amorphous Hf74Ti14La12 oxide
functional: r2SCAN+rVV10
remark: a learned potential made the glass
electronic contribution to the dielectric constant: 4.47
static relative permittivity: 22.4

amorphous In64Sn18Zn13Si5 oxide
functional: r2SCAN+rVV10
remark: a learned potential made the glass
electronic contribution to the dielectric constant: 4.30
static relative permittivity: 15.0

a-SiO2-ZrO2-P2O5 (23.7 mol% ZrO2 and 3.1 mol% P2O5, balance SiO2)
functional: r2SCAN+rVV10
remark: a learned potential made the glass; the cells have voids
electronic contribution to the dielectric constant: 2.58
static relative permittivity: 6.43

a-HfO2-ZrO2-Y2O3 (32.4 mol% ZrO2 and 11.7 mol% Y2O3, balance HfO2)
functional: r2SCAN+rVV10
remark: a learned potential made the glass
electronic contribution to the dielectric constant: 4.33
static relative permittivity: 20.1

a-S79As15Ge6
functional: r2SCAN+rVV10
remark: a learned potential made the glass
electronic contribution to the dielectric constant: 5.08
static relative permittivity: 6.22

a-SiO2-Na2O-ZrO2-TiO2 (14.9 mol% Na2O, 13.8 mol% ZrO2 and 10.3 mol% TiO2, balance SiO2)
functional: r2SCAN+rVV10
remark: a learned potential made the glass
electronic contribution to the dielectric constant: 2.66
static relative permittivity: 7.74

a-La2O3-SiO2 (41.8 mol% La2O3, balance SiO2)
functional: r2SCAN+rVV10
remark: a learned potential made the glass
electronic contribution to the dielectric constant: 3.49
static relative permittivity: 17.2

a-Se69Ge26Si5
functional: r2SCAN+rVV10
remark: a learned potential made the glass
electronic contribution to the dielectric constant: 5.97
static relative permittivity: 8.12

amorphous Ta54Nb21Zr15Hf10 oxide
functional: r2SCAN+rVV10
remark: a learned potential made the glass
electronic contribution to the dielectric constant: 4.50
static relative permittivity: 20.7

a-Hf0.49Al0.29Zr0.22O0.83N0.68
functional: r2SCAN+rVV10
remark: a learned potential made the glass
electronic contribution to the dielectric constant: 5.38
static relative permittivity: 22.4

amorphous Hf95Si5 oxynitride with 50% N
functional: r2SCAN+rVV10
remark: a learned potential made the glass
electronic contribution to the dielectric constant: 6.07
static relative permittivity: 25.8

amorphous Ta74Mg19Al7 oxide
functional: r2SCAN+rVV10
remark: a learned potential made the glass
electronic contribution to the dielectric constant: 4.01
static relative permittivity: 17.8

amorphous Ge23P7Se39S31
functional: r2SCAN+rVV10
remark: a learned potential made the glass
electronic contribution to the dielectric constant: 5.53
static relative permittivity: 7.36

a-SiO2-SnO2-In2O3-ZnO (33.3 mol% SnO2, 18.4 mol% ZnO and 14.9 mol% In2O3, balance SiO2)
functional: r2SCAN+rVV10
remark: a learned potential made the glass
electronic contribution to the dielectric constant: 3.58
static relative permittivity: 11.6

amorphous Sb31Ge11S33Se25
functional: r2SCAN+rVV10
remark: a learned potential made the glass
electronic contribution to the dielectric constant: 8.89
static relative permittivity: 19.9

a-ZrO2-TiO2-Ta2O5 (23.5 mol% TiO2 and 7 mol% Ta2O5, balance ZrO2)
functional: r2SCAN+rVV10
remark: a learned potential made the glass
electronic contribution to the dielectric constant: 4.92
static relative permittivity: 25.6

amorphous Al2O3-doped Ta2O5 (23 mol% Al2O3)
functional: r2SCAN+rVV10
remark: a learned potential made the glass
electronic contribution to the dielectric constant: 3.80
static relative permittivity: 14.2

amorphous Al2O3/La2O3-doped TiO2 (12.3 mol% Al2O3 and 10.4 mol% La2O3)
functional: r2SCAN+rVV10
remark: a learned potential made the glass
electronic contribution to the dielectric constant: 4.71
static relative permittivity: 24.9

a-SiO2-B2O3-Li2O-Al2O3 (14.7 mol% B2O3, 12 mol% Li2O and 6.7 mol% Al2O3, balance SiO2)
functional: r2SCAN+rVV10
remark: a learned potential made the glass
electronic contribution to the dielectric constant: 2.21
static relative permittivity: 4.83

a-TiO2-La2O3-SiO2 (27.6 mol% SiO2 and 14.9 mol% La2O3, balance TiO2)
functional: r2SCAN+rVV10
remark: a learned potential made the glass
electronic contribution to the dielectric constant: 4.14
static relative permittivity: 18.3

a-Ta2O5-La2O3-Nb2O5 (25 mol% La2O3 and 25 mol% Nb2O5, balance Ta2O5)
functional: r2SCAN+rVV10
remark: a learned potential made the glass
electronic contribution to the dielectric constant: 4.23
static relative permittivity: 21.3

amorphous La44Ta25Si21Hf10 oxide
functional: r2SCAN+rVV10
remark: a learned potential made the glass
electronic contribution to the dielectric constant: 3.77
static relative permittivity: 17.3

a-Al2O3-Nb2O5-TiO2 (30.4 mol% Nb2O5 and 26.1 mol% TiO2, balance Al2O3)
functional: r2SCAN+rVV10
remark: a learned potential made the glass
electronic contribution to the dielectric constant: 4.00
static relative permittivity: 14.7

a-Ta0.54Nb0.46O2.5
functional: r2SCAN+rVV10
remark: a learned potential made the glass; the cells have voids
electronic contribution to the dielectric constant: 4.18
static relative permittivity: 22.3

amorphous Al85Sc15 oxynitride with 13% N
functional: r2SCAN+rVV10
remark: a learned potential made the glass
electronic contribution to the dielectric constant: 3.24
static relative permittivity: 10.5